First-principles data

Crystal & Space group & Theory & Density of states within about 0.2 eV of the Fermi level [states/eV per atom] & Spin polarisation near the Fermi level [%] & Largest spin moment on one atom [μB] \\
\hline
AlFe3Ta2 & P4/mmm & DFT-LDA & 0.762 & 54.56 & 0.824 \\